[DFT (PBEsol)] Ca2Ag3Ga (space group No. 8): cell volume (Z = 2) = 261.5 Å³
[r2SCAN meta-GGA] Sc6TeO12 (space group No. 148): cell volume (hexagonal axes) = 646.4 Å³, number of formula units Z = 3
[SG4] Sn3Si2Ge4C3 (space group No. 8): cell volume (Z = 2) = 444.0 Å³, volume per atom = 18.50 Å³
[HSE06 hybrid DFT] Cs2La2TeSe3 (space group P3m1): cell volume (8 atoms) = 303.0 Å³, volume per atom = 37.88 Å³
[DFT (PBEsol)] Rb2LiInF6 (space group No. 225): cell volume = 589.8 Å³, number of formula units Z = 4, volume per atom = 14.75 Å³
[r2SCAN meta-GGA] CoPt4 (space group No. 87): cell volume (Z = 2) = 146.7 Å³
[AM05] Rh3In (space group No. 194): cell volume = 118.3 Å³, number of formula units Z = 2
[MACE-MPA-0 (machine-learned potential)] ZrTi2N2O (space group No. 107): cell volume (12 atoms) = 129.7 Å³